First-principles data

When the Hᵢ defect in Pr₃ErO₆ [R-3] is calculated with derived from HSE06, and from the study of a defect (r2SCAN, against HSE06's band edges) (remark: 4f levels left out), the energy of formation of singly positively charged hydrogen with the Fermi energy at the hydrogen donor level is 1.51 eV.